Compound; Functional; Result
Ti₅Al₂C₃(0001) (R3̄m) deposited on LiTl(111) (Pm3̄m); r²SCAN+rVV10; "work of interfacial separation 2.53 J/m2; shortest nearest-neighbor distance across the interface 2.83 angstrom; work function of Ti₅Al₂C₃ minus that of LiTl 0.78 eV"
LiZnP(110) (F4̄3m) deposited on Ge(110) (Fd3̄m); r²SCAN+rVV10; "work of interfacial separation 1.77 J/m2; shortest nearest-neighbor distance across the interface 2.42 angstrom; interfacial dipole energy -1.06 eV"